Hf2ZrSnO8 (Pm) was studied in SevenNet-l3i5 (machine-learned potential), where its unit cell volume (Z = 1) equals 144.5 Å³.
Within r2SCAN, Mn2CuAl3 (P4/mmm) is found to have a unit cell volume (Z = 1) of 81.06 Å³.
Within r2SCAN+U, LiFe3Hf2V2O12 (R3) is found to have a unit cell volume (hexagonal axes, 60 atoms) of 647.4 Å³ and a volume per atom of 10.79 Å³.
ScCoC2 (P4/nmm) was studied in r2SCAN, where its unit cell volume equals 80.32 Å³ and its number of atoms in the cell equals 8.
Within r2SCAN, Cs2TlAsF6 (Fm-3m) is found to have a unit cell volume (40 atoms) of 834.0 Å³.
Within PBEsol, Ag2HgGeTe4 (I-42m) is found to have a unit cell volume (16 atoms) of 500.1 Å³.
Ta2Se3 (P2_1/m) was studied in MACE-MPA-0 (machine-learned potential), where its unit cell volume (Z = 2) equals 205.9 Å³ and its volume per atom equals 20.59 Å³.
Within r2SCAN, NbTiSi (P-62m) is found to have a unit cell volume (9 atoms) of 142.5 Å³.
Within PBEsol, RuFeCoGa (F-43m) is found to have a unit cell volume (16 atoms) of 195.0 Å³.
Sc2Mo2MnGe3 (Ibam) was studied in PBE, where its unit cell volume (32 atoms) equals 518.7 Å³ and its volume per atom equals 16.21 Å³.
Within r2SCAN, MnIn2IO8 (Cmmm) is found to have a unit cell volume of 287.3 Å³, a number of atoms in the cell of 24 and a volume per atom of 11.97 Å³.
1T-LiVS2 was studied in PET-OMat-S (machine-learned potential), where its unit cell volume equals 59.08 Å³, its number of formula units Z equals 1 and its volume per atom equals 14.77 Å³.
Within B3PW91, HfZrN2O (I4mm) is found to have a unit cell volume of 174.4 Å³ and a number of formula units Z of 2.
Cs2H2SeSO8 (Pc) was studied in PBE, where its unit cell volume (28 atoms) equals 525.8 Å³.
SrPbHf2O6 (P4/mmm) was studied in MACE-MPA-0 (machine-learned potential), where its unit cell volume equals 142.8 Å³ and its number of formula units Z equals 1.
LaLuY2O6 (Pm) was studied in PET-OMAD-S (machine-learned potential) (remark: doubtful: it relaxed to a cell whose proportions differ from the given one's by over 8%), where its unit cell volume equals 140.6 Å³ and its number of formula units Z equals 1.
R8 Sn was studied in PBEsol, where its unit cell volume (hexagonal axes, 24 atoms) equals 725.1 Å³ and its volume per atom equals 30.21 Å³.
Zr2Nb2Ta4Si3Ge (I4mm) was studied in PBEsol, where its unit cell volume equals 412.1 Å³, its number of formula units Z equals 2 and its volume per atom equals 17.17 Å³.
AuAl (P6/mmm) was studied in MACE-MPA-0 (machine-learned potential), where its unit cell volume (Z = 3) equals 118.4 Å³.
Within PET-MAD-S 1.6+D3(BJ) (machine-learned potential), Zn6SSe2Te3 (Pmm2) is found to have a unit cell volume (12 atoms) of 294.0 Å³.
AuCuO2 (R-3m) was studied in PBE, where its unit cell volume (hexagonal axes) equals 176.6 Å³, its number of formula units Z equals 3 and its volume per atom equals 14.72 Å³.
Within PBEsol, Ta2AsP (Amm2) is found to have a unit cell volume of 388.8 Å³ and a number of atoms in the cell of 24.
Within r2SCAN+rVV10, baddeleyite-type TiO2 (P21/c) is found to have a unit cell volume of 115.0 Å³ and a number of atoms in the cell of 12.
KNaFeF4 (I4mm) was studied in PBEsol, where its unit cell volume equals 206.5 Å³ and its number of formula units Z equals 2.
Nb2S (P4/nmm) was studied in rVV10, where its unit cell volume (Z = 2) equals 107.4 Å³.
Within r2SCAN, weberite-type La3NbO7 (Pnma) is found to have a unit cell volume of 666.1 Å³ and a number of atoms in the cell of 44.
Within r2SCAN, Mn4Ir3Ge (Pmmm) is found to have a unit cell volume of 111.5 Å³ and a number of atoms in the cell of 8.
Within r2SCAN+rVV10, K2Sc3Te6 (C2/m) is found to have a unit cell volume (22 atoms) of 743.2 Å³ and a volume per atom of 33.78 Å³.
ZrVF6 (Fm-3m) was studied in PBEsol, where its unit cell volume (Z = 4) equals 528.0 Å³.
NaScSi2O6 (C2/c) was studied in PBEsol, where its unit cell volume (40 atoms) equals 457.2 Å³.
Ta2Pd (I4/mmm) was studied in r2SCAN, where its unit cell volume equals 100.6 Å³ and its number of atoms in the cell equals 6.
Within PBEsol, Cu2GeSe3 (P31m) is found to have a unit cell volume of 256.3 Å³ and a number of formula units Z of 2.